Simulation summary

Crystal; Symmetry; Method; Volume of the unit cell [Å³]; Number of atoms in the cell
BaNaGe; Cmcm; r²SCAN; 424.4; 12